HSE06 run on Mg₂SnSiN₄ (P2₁), neutral Vac_N (site 1 of 4), supercell size: 32 atoms, reference: pure elements finished: defect formation energy = 2.31 eV
HSE06+D3(BJ) run on C₂F₆O₃ (P1̄), pressurized to 6 GPa finished: calculated smallest direct gap = 7.942 eV
r2SCAN+rVV10 run on CuIn₃P₂Te₂ (P4̄m2) finished: mean Bader charge (Cu) = 0.21 e, mean Bader charge (In) = 0.90 e, mean Bader charge (P) = -0.95 e, mean Bader charge (Te) = -0.51 e
r2SCAN run on Ba₆Mg₂₃ (Fm3̄m), neutral Vac_Mg, at (0.12, 0.12, 0.12), Wyckoff 32f, μ_Mg at the Mg-rich limit finished: defect formation energy = 0.97 eV
r2SCAN+rVV10 run on PdTeS (P3m1) finished: electrons per atom (filled shells, S 3p) = 4.6, band centre from the Fermi level (filled shells, S 3p) = -3.64 eV
r2SCAN run on Cu₆Ag (I4/mmm) finished: unscreened plasma energy of free electrons = 8.75 eV, least unscreened plasma energy over polarisations = 8.49 eV, plasmonic quality −ε1/ε2 at 633 nm = 1.4, sunlight absorbed by an opaque piece = 19 %, daylight through a 10 nm film = 41 %, width of hyperbolic range = 0.00 eV
r2SCAN+rVV10 run on CaAgSn₂Se₄ (P2/m) finished: field gradient Vzz (Ag) = 0.61 ×10²¹ V/m², field gradient's asymmetry (Ag) = 0.55, field gradient Vzz (Ca) = 0.31 ×10²¹ V/m², field gradient's asymmetry (Ca) = 0.29, quadrupole coupling size (Ca) = 0.303 MHz, highest NQR line (Ca) = 0.064 MHz
BEEF-vdW run on In5PSb4 (R3m), +3% biaxial strain in the (0001) plane finished: density of states within about 0.2 eV of the Fermi level = 0.087 states/eV per atom, energy relative to the unstrained cell = 14.20 meV/atom, mean in-plane stress, positive in tension = 2.047 GPa